First-principles data

Formula & Space group & System & Method & Result \\
\hline
Rb6Si2O7 & P21/c & holes & HSE06 with spin–orbit coupling & maximum power factor per unit relaxation time (PF/τ) at 300 K 5.4 ×10¹⁰ W/(m K² s) \\
InSn$_2$Br$_5$ & I4/mcm & negative charge carriers (e⁻) & HSE06 with spin–orbit coupling & maximum power factor per unit relaxation time (PF/τ) at 300 K 7.5 ×10¹⁰ W/(m K² s); maximum power factor per unit relaxation time (PF/τ) at 600 K 19 ×10¹⁰ W/(m K² s); maximum power factor per unit relaxation time (PF/τ) at 900 K 33 ×10¹⁰ W/(m K² s) \\
BaMo$_3$O$_{10}$ & P2$_1$/c & negative charge carriers (e⁻) & HSE06 with spin–orbit coupling & maximum power factor per unit relaxation time (PF/τ) at 300 K 11 ×10¹⁰ W/(m K² s); maximum power factor per unit relaxation time (PF/τ) at 600 K 19 ×10¹⁰ W/(m K² s); maximum power factor per unit relaxation time (PF/τ) at 900 K 22 ×10¹⁰ W/(m K² s) \\
BaAl2Te2Se2 & Cccm & electrons & r2SCAN with spin–orbit coupling & maximum power factor per unit relaxation time (PF/τ) at 300 K 4.6 ×10¹⁰ W/(m K² s); maximum power factor per unit relaxation time (PF/τ) at 600 K 14 ×10¹⁰ W/(m K² s); maximum power factor per unit relaxation time (PF/τ) at 900 K 22 ×10¹⁰ W/(m K² s) \\
ZnScGaO$_4$ & R3m & negative charge carriers (e⁻) & HSE06 with spin–orbit coupling & maximum power factor per unit relaxation time (PF/τ) at 300 K 2.5 ×10¹⁰ W/(m K² s); maximum power factor per unit relaxation time (PF/τ) at 600 K 6.8 ×10¹⁰ W/(m K² s); maximum power factor per unit relaxation time (PF/τ) at 900 K 12 ×10¹⁰ W/(m K² s) \\
SrSi$_6$N$_8$ & Imm2 & p-type conduction & HSE06 with spin–orbit coupling & maximum power factor per unit relaxation time (PF/τ) at 300 K 23 ×10¹⁰ W/(m K² s); maximum power factor per unit relaxation time (PF/τ) at 600 K 37 ×10¹⁰ W/(m K² s); maximum power factor per unit relaxation time (PF/τ) at 900 K 42 ×10¹⁰ W/(m K² s) \\
Sn$_2$IF$_3$ & Cmcm & p-type conduction & HSE06 with spin–orbit coupling & maximum power factor per unit relaxation time (PF/τ) at 300 K 11 ×10¹⁰ W/(m K² s); maximum power factor per unit relaxation time (PF/τ) at 600 K 28 ×10¹⁰ W/(m K² s); maximum power factor per unit relaxation time (PF/τ) at 900 K 41 ×10¹⁰ W/(m K² s) \\
ThSiS & I4/mmm & holes & HSE06 with spin–orbit coupling & maximum power factor per unit relaxation time (PF/τ) at 600 K 120 ×10¹⁰ W/(m K² s) \\
Ba2PtZrO6 & Fm-3m & electrons & r2SCAN with spin–orbit coupling & maximum power factor per unit relaxation time (PF/τ) at 300 K 37 ×10¹⁰ W/(m K² s); maximum power factor per unit relaxation time (PF/τ) at 600 K 67 ×10¹⁰ W/(m K² s); maximum power factor per unit relaxation time (PF/τ) at 900 K 92 ×10¹⁰ W/(m K² s) \\
CdZnSe$_2$ & R3m & p-type conduction & HSE06 with spin–orbit coupling & maximum power factor per unit relaxation time (PF/τ) at 300 K 6.2 ×10¹⁰ W/(m K² s); maximum power factor per unit relaxation time (PF/τ) at 600 K 20 ×10¹⁰ W/(m K² s); maximum power factor per unit relaxation time (PF/τ) at 900 K 38 ×10¹⁰ W/(m K² s) \\
two-layer pseudowollastonite (CaSiO$_3$) & - & p-type conduction & HSE06 with spin–orbit coupling & maximum power factor per unit relaxation time (PF/τ) at 300 K 9.9 ×10¹⁰ W/(m K² s) \\
BeAlSiO$_4$(OH) & P2$_1$/c & p-type conduction & HSE06 with spin–orbit coupling & maximum power factor per unit relaxation time (PF/τ) at 300 K 17 ×10¹⁰ W/(m K² s); maximum power factor per unit relaxation time (PF/τ) at 600 K 26 ×10¹⁰ W/(m K² s); maximum power factor per unit relaxation time (PF/τ) at 900 K 29 ×10¹⁰ W/(m K² s) \\